Na₃SF (space group Pnma) was studied in r²SCAN, where its E_above_hull equals 38 meV/atom, its cohesive energy per atom equals 3.32 eV per atom and its density equals 2.30 g/cm³.
amorphous Ge23Se68Te9 was studied in r²SCAN (remark: a learned potential made the glass), where its εs equals 8.428.
Rb3FeH6 (space group Fm-3m) was studied in r²SCAN, where its maximum local spin moment equals 0.991 μ_B.
MnCo₂GaC (space group P4/mmm) was studied in r²SCAN, where its maximum spin moment within an atomic sphere equals 2.46 μ_B.
Within LDA, K₄Be₄AsP₃ (space group Imm2) is found to have a formation enthalpy of -0.5 eV per atom.
Within r²SCAN, Mn₂MoF₇ (100) (space group C2) is found to have a surface ionization energy of 5.7 eV.
Within r²SCAN, Mg₄Pd₂Ag₃ (space group P3̄m1) is found to have a number of 4d electrons per palladium atom in filled states of 9.7, a barycentre of the filled part of the Pd 4d band referenced to the Fermi energy of -2.96 eV, a number of 4d electrons per silver atom in filled states of 9.9 and a barycentre of the filled part of the Ag 4d band referenced to the Fermi energy of -5.29 eV.
LiBaRh₂As₂ (space group P3̄m1) was studied in r²SCAN, where its mean Li Bader volume equals 3.1 Å^3, its mean Ba Bader volume equals 27.2 Å^3, its mean Rh Bader volume equals 20.9 Å^3 and its mean As Bader volume equals 22.5 Å^3.